According to DFT-LDA, a 2D sheet of SnZrS4 (P2/m) (3 layers thick) has a cleavage energy E_cl of 0.29 J/m^2.
At the RPBE+D3 level, a sheet of 4H-SnSe2 (P63mc) (1 layer) shows a cleavage energy E_cl of 0.27 J/m^2.
At the r²SCAN+D3(BJ) level, a sheet of Bi2Sb2SeTe5 (Pm) (2 layers) shows a cleavage energy E_cl of 0.33 J/m^2.
According to rVV10, a 2D sheet of alpha-SnS (2 layers thick) has a cleavage energy E_cl of 0.57 J/m^2.
At the PBE+D3(BJ) level, a sheet of SnCuO2 (P4mm) (2 layers) (remark: doubtful) shows a cleavage energy E_cl of 0.42 J/m^2.
At the PBE+D3(BJ) level, a sheet of Sb2S3 (Pnma) (2 layers) shows a cleavage energy E_cl of 0.59 J/m^2.
According to rVV10, a 2D sheet of TiSTe (P3m1) (1-layer-thick film) has a cleavage energy E_cl of 0.41 J/m^2.
At the PBE+D3(BJ) level, a 2D sheet of 1T-TaS2 (P-3m1) (5 layers thick) shows a cleavage energy E_cl of 0.63 J/m^2.
At the r²SCAN+D3(BJ) level, a 2D sheet of tetradymite (Bi2Te2S) (R-3m) (2 layers thick) shows a cleavage energy E_cl of 0.31 J/m^2.
At the PBE+D3(BJ) level, a 2D sheet of NbSSe (P6_3mc) (4 layers thick) shows a cleavage energy E_cl of 0.57 J/m^2.
At the PBE+D3(BJ) level, a 2D sheet of TaVTe4 (P2/m) (1-layer-thick film) shows a cleavage energy E_cl of 0.61 J/m^2.
According to rev-vdW-DF2, a 2D sheet of Si3H (P-3m1) (2 layers thick) has a cleavage energy E_cl of 0.22 J/m^2.
According to PBE+D3(BJ), a 2D sheet of NbSe2 (P6_3/mmc) (3 layers thick) has a cleavage energy E_cl of 0.67 J/m^2.
According to DFT-LDA, a 2D sheet of 3R-MoS2 (4 layers thick) has a cleavage energy E_cl of 0.21 J/m^2.
According to PET-OMAD-S+D3(BJ) (machine-learned potential), a 2D sheet of ordered In0.5Ga0.5Se0.5Te0.5 (Cm) (3 layers thick) has a cleavage energy E_cl of 0.80 J/m^2.
At the MACE-MPA-0+D3(BJ) (machine-learned potential) level, a 2D sheet of BiAsSeTe2 (R3m) (2 layers thick) shows a cleavage energy E_cl of 0.43 J/m^2.
According to PBE+D3(BJ), a 2D sheet of ScCuAsCl (R3m) (2 layers thick) has a cleavage energy E_cl of 0.42 J/m^2.
According to PET-MAD-S 1.6+D3(BJ) (machine-learned potential), a sheet of InGaSSe (R3m) (3 layers) has a cleavage energy E_cl of 0.31 J/m^2.
At the PBE+D3(BJ) level, a sheet of epsilon-InSe (P-6m2) (2 layers) shows a cleavage energy E_cl of 0.31 J/m^2.
At the r²SCAN+rVV10 level, a 2D sheet of SnHf3Se8 (P-3m1) (1-layer-thick film) shows a cleavage energy E_cl of 0.28 J/m^2.
At the PBE+D3(BJ) level, a sheet of Sn2Pt2S7Se (Cm) (1 layer) shows a cleavage energy E_cl of 0.37 J/m^2.
At the PET-MAD-S 1.6+D3(BJ) (machine-learned potential) level, a 2D sheet of SnHfSe4 (C2/m) (1-layer-thick film) shows a cleavage energy E_cl of 0.31 J/m^2.
According to DFT-LDA, a 2D sheet of Sb2Te3 (R-3m) (2 layers thick) has a cleavage energy E_cl of 0.31 J/m^2.
According to PET-OMAD-S+D3(BJ) (machine-learned potential), a sheet of In2SeS (R3m) (1 layer) has a cleavage energy E_cl of 0.48 J/m^2.